formula, space group, theory, remark, result
Gd2SnO5, Pbam, r2SCAN+rVV10, -, volume of the conventional unit cell 193.4 Å³; number of atoms in the cell 16
LiLuPdSn, F-43m, MACE-MPA-0 (machine-learned potential), -, volume of the conventional unit cell 293.0 Å³; number of formula units Z 4
ordered Sr0.5Ca0.5Ga, Cmcm, r2SCAN meta-GGA, -, volume of the conventional unit cell (16 atoms) 464.3 Å³
ZnVAsO6, Cm, PET-OMat-S (machine-learned potential), -, volume of the conventional unit cell 236.6 Å³; number of atoms in the cell 18; volume per atom 13.14 Å³
ZnSnS2, P-6m2, rev-vdW-DF2, -, volume of the conventional unit cell 218.6 Å³; number of formula units Z 2
Mn5Pt6Sb5, I-4, r2SCAN meta-GGA, -, volume of the conventional unit cell (32 atoms) 617.0 Å³
LaPdP, P63/mmc, r2SCAN meta-GGA, -, volume of the conventional unit cell (Z = 2) 126.7 Å³; volume per atom 21.12 Å³
LaNbO4, P-4m2, r2SCAN+D3(BJ)-ATM, -, volume of the conventional unit cell 75.14 Å³; number of atoms in the cell 6
HgZn4Te5, I-4, DFT (PBEsol), -, volume of the conventional unit cell 581.2 Å³; number of formula units Z 2
CdCl2, P-4m2, PET-OMAD-S+D3(BJ) (machine-learned potential), -, volume of the conventional unit cell 79.61 Å³; number of atoms in the cell 3
MgZnSSe, P3m1, CHGNet 0.3.0 (machine-learned potential), -, volume of the conventional unit cell 280.7 Å³; number of formula units Z 3
BeSTe4, I-4, DFT (PBEsol), -, volume of the conventional unit cell (Z = 2) 321.8 Å³; volume per atom 26.81 Å³
ZrS3, P2_1/m, DFT-LDA, -, volume of the conventional unit cell 156.1 Å³; number of atoms in the cell 8
LaMg3Pt2, Immm, r2SCAN meta-GGA, -, volume of the conventional unit cell 518.9 Å³; number of formula units Z 4; volume per atom 21.62 Å³
YTc3B2, P6/mmm, r2SCAN meta-GGA, -, volume of the conventional unit cell 82.56 Å³; number of atoms in the cell 6
Pb2FeNbO6, Fm-3m, HSE06 hybrid DFT, not the ground state; doubtful: two programs disagree under PBEsol, volume of the conventional unit cell (Z = 4) 508.3 Å³
InGa2As3, P3m1, SevenNet-0 (machine-learned potential), -, volume of the conventional unit cell (6 atoms) 154.4 Å³
GeSb2O7, P2_12_12, r2SCAN+rVV10, -, volume of the conventional unit cell 863.2 Å³; number of atoms in the cell 80
PbCd3Se4, I-42m, DFT (PBEsol), -, volume of the conventional unit cell (16 atoms) 489.1 Å³
LaAu3In, Cmcm, r2SCAN meta-GGA, -, volume of the conventional unit cell 464.6 Å³; number of formula units Z 4; volume per atom 23.23 Å³
NiAs-type AlP, P63/mmc, r2SCAN meta-GGA, -, volume of the conventional unit cell 63.96 Å³; number of formula units Z 2
CuGeF6, P-31c, SevenNet-0 (machine-learned potential), -, volume of the conventional unit cell (16 atoms) 194.1 Å³
TlZnInCl6, P312, HSE06 hybrid DFT, -, volume of the conventional unit cell (Z = 1) 266.8 Å³
RbAg2YCl6, R-3, DFT-LDA, -, volume of the conventional unit cell (hexagonal axes) 856.8 Å³; number of atoms in the cell 30